DFT results

* cubic MgTi$_{3}$C [Pm$\bar{3}$m]: PBEsol unit-cell volume (Z = 1) 75.01 Å³
* cubic Zn$_{3}$PbTe$_{4}$ [P$\bar{4}$3m]: TM unit cell volume 257.3 Å³, number of atoms in the cell 8, volume per atom 32.16 Å³
* monoclinic InAl$_{3}$AsSb$_{3}$ [Cm]: r2SCAN cell volume V 463.4 Å³, number of formula units Z 2
* G-phase Zr$_{6}$Co$_{7}$Al$_{16}$: PBEsol unit cell volume 1701 Å³, number of formula units Z 4
* tetragonal LiZnGa$_{3}$As$_{4}$ [P$\bar{4}$2m]: r2SCAN unit cell volume 188.1 Å³, number of formula units Z 1, volume per atom 20.90 Å³
* orthorhombic ScNb$_{5}$ [Cmmm]: r2SCAN volume of the conventional unit cell (12 atoms) 224.7 Å³
* rhombohedral Hf$_{2}$RhAl$_{3}$ [R$\bar{3}$m]: PBEsol volume of the unit cell (hexagonal axes, Z = 3) 295.9 Å³
* cubic CsVBr$_{6}$ [F$\bar{4}$3m]: r2SCAN volume of the unit cell 1200 Å³, number of atoms in the cell 32
* Rb2LiAlF6 [Fm-3m]: r2SCAN unit cell volume 526.8 Å³, number of atoms in the cell 40
* EuYSi4N7 [P63mc]: r2SCAN unit cell volume (26 atoms) 306.8 Å³
* monoclinic Nb$_{3}$Ge$_{5}$As [C2]: HISS cell volume 284.3 Å³, number of formula units Z 2, volume per atom 15.80 Å³
* monoclinic NaAlSe$_{2}$S [Cm]: PBEsol (remark: doubtful: it relaxed to a cell whose proportions differ from the given one's by over 8%) unit cell volume (Z = 2) 230.9 Å³, volume per atom 23.09 Å³
* monoclinic BaSrPd$_{2}$Rh$_{4}$In$_{8}$ [P2/m]: PET-OMat-S (machine-learned potential) cell volume V 365.9 Å³, number of atoms in the cell 16
* Zr3B2 [P4/mbm]: PET-OMat-S (machine-learned potential) conventional cell volume (Z = 2) 151.6 Å³
* NbWSe4 [Cmmm]: PET-OMAD-S (machine-learned potential) unit cell volume (Z = 2) 260.0 Å³
* monoclinic NdS$_{2}$ [P2$_{1}$/c]: PBEsol conventional cell volume 246.2 Å³, number of formula units Z 4
* AgI-IV: MACE-MPA-0+D3(BJ) (machine-learned potential) volume of the conventional unit cell 120.9 Å³, number of formula units Z 2
* tetragonal MnIn$_{2}$ [P4/mmm]: r2SCAN cell volume V (3 atoms) 67.77 Å³
* rhombohedral Hf$_{2}$Ti$_{2}$C$_{3}$N [R$\bar{3}$m]: PET-OMat-S (machine-learned potential) cell volume (hexagonal axes) 269.7 Å³, number of formula units Z 3, volume per atom 11.24 Å³
* TiMnAl2 [P4/mmm]: PBEsol volume of the conventional unit cell (Z = 1) 56.88 Å³, volume per atom 14.22 Å³
* monoclinic AlCrO$_{3}$ [C2/m]: r2SCAN+U cell volume V 201.8 Å³, number of atoms in the cell 20, volume per atom 10.09 Å³
* cubic Cs$_{2}$TlCrF$_{6}$ [Fm$\bar{3}$m]: HSEsol unit cell volume (40 atoms) 753.4 Å³
* monoclinic HfTeSe$_{4}$ [C2/m]: rVV10 volume of the unit cell 328.6 Å³, number of atoms in the cell 12, volume per atom 27.39 Å³
* monoclinic Zn$_{2}$Ga$_{2}$Sn$_{2}$Sb$_{5}$P [C2]: PET-OMat-S (machine-learned potential) unit cell volume 726.4 Å³, number of formula units Z 2
* cubic ReIrBe$_{2}$ [Fm$\bar{3}$m]: r2SCAN unit cell volume (Z = 4) 179.0 Å³, volume per atom 11.19 Å³
* tetragonal W$_{2}$IrRh [P4/mmm]: BEEF-vdW unit-cell volume (Z = 1) 60.62 Å³
* rhombohedral Ag$_{2}$Cu$_{3}$NiSn$_{2}$ [R3m]: MACE-MPA-0 (machine-learned potential) volume of the unit cell (hexagonal axes, Z = 3) 384.1 Å³, volume per atom 16.00 Å³
* tetragonal ZrTiMo [I4mm]: r2SCAN volume of the unit cell 110.8 Å³, number of formula units Z 2
* orthorhombic Cd$_{4}$P$_{2}$I$_{3}$ [Pbca]: PBE unit cell volume 2182 Å³, number of formula units Z 8
* GeSiO4 [Cmmm]: r2SCAN+D3(BJ)-ATM cell volume 101.8 Å³, number of formula units Z 2
* cubic TiCu$_{2}$Zn [Fm$\bar{3}$m]: revTPSS conventional cell volume (Z = 4) 204.2 Å³
* SrLa3SbSe4 [P4/nmm]: r2SCAN volume of the conventional unit cell 526.0 Å³, number of formula units Z 2